Simulation summary

Calculations on hexagonal Nd2RhSi3 [P6/mmm] with r²SCAN yield a λ_dip (reflectance) of 410 nm and a reflectivity at the bottom of the spectral dip of 41 %.
With r²SCAN, we obtain for orthorhombic Hf2NiN [Cmcm] a plasma energy of 3.94 eV, a root-mean-square Fermi velocity of 3.97 ×10⁵ m/s, a λ × ρ_0 of 14.0 ×10⁻¹⁶ Ω m², a minimum plasma frequency of 3.37 eV, a highest plasma frequency ω_p in any direction of 4.36 eV and an electrical resistivity times electron mean free path (ρ·λ) for transport along the best axis of 12.2 ×10⁻¹⁶ Ω m².
Calculations on a ullmannite-type BiIrSe(100) slab (BiSe termination above Ir) with r²SCAN yield a γ_surf of 0.98 J m⁻².
Calculations on trigonal TaMoInC [P-3m1] with MACE-MPA-0 (machine-learned potential) yield a bulk elastic modulus of 174 GPa.
Calculations on rock-salt NaCl [Fm-3m] with HSE06 yield a bulk elastic modulus of 25 GPa. As measured, NaCl (Fm-3m) has a bulk modulus of 24 GPa (rock salt).
Calculations on orthorhombic lithium orthothioborate (Li3BS3) [Pnma] with r²SCAN yield a d_NN(B–S) of 1.83 angstrom and a d_NN(Li–S) of 2.45 angstrom.
With r²SCAN, we obtain for crystalline CdW on top of amorphous zirconia, with 7 O/nm² at the interface (remark: a learned potential made the glass; this method failed its lab check) an effective work function of the metal on the dielectric of 4.400 eV.
Calculations on rhombohedral Ag3Sc3AlSe8 [R-3m] with r²SCAN yield a CIE 1976 lightness of 60, an a* value of -4, a b* value of 0.00 and a C* of 4.
With r2SCAN+SOC, we obtain for electron carriers in trigonal YbZn2As2 [P-3m1] (remark: The undoped crystal's own electrons and holes change the coefficient by 10 μV/K or more up to 10²⁰ per cm³ at 300 K, up to 10²¹ at 600 K and up to 10²¹ at 900 K, and the second set's often at heavier doping and lower temperature too. Those values hang on the overlap, and on giving electrons and holes the same relaxation time. r2SCAN can close a real gap. HSE06 gives these bands a gap of 0.55 eV) a S (300 K, doping 1e+18 cm⁻³) of -50 μV/K, a S (300 K, doping 1e+19 cm⁻³) of -50 μV/K, a S (300 K, doping 1e+20 cm⁻³) of -49 μV/K and a S (300 K, doping 1e+21 cm⁻³) of -36 μV/K.
Calculations on cadmium tin phosphide (110) (I-42d)/copper gallium telluride (110) (I-42d) with r2SCAN+rVV10 (remark: not checked against measurements) yield a valence band step from CuGaTe2 to CdSnP2 of -0.71 eV and a conduction band step from CuGaTe2 to CdSnP2 of -0.49 eV.
With r²SCAN, we obtain for monoclinic Cs2Cd2O3 [C2/m] an enthalpy of formation of -1.25 eV atom⁻¹.
Calculations on monoclinic Tl2Cu2PuSe4 [C2/m] with r2SCAN+rVV10 yield a d_NN(Cu–Se) of 2.44 angstrom, a d_NN(Pu–Se) of 2.83 angstrom and a d_NN(Tl–Se) of 3.25 angstrom.